Computed values

Fe2Co3Ge (P-3m1)
functional: DFT (r2SCAN)
remark: without LO-TO splitting
highest Γ-point phonon frequency: 285 1/cm

Mg2SiSe4 (P-3m1)
functional: DFT (PBEsol)
remark: without LO-TO splitting
highest Γ-point phonon frequency: 455 1/cm